r²SCAN+rVV10 with HSE06 band edges run on P-4m2 AlInP2(100) [zincblende (110)] on Pm-3m BaSnO3(100), fit 4 finished: valence offset (film less substrate) = 1.71 eV, conduction offset (film less substrate) = 1.31 eV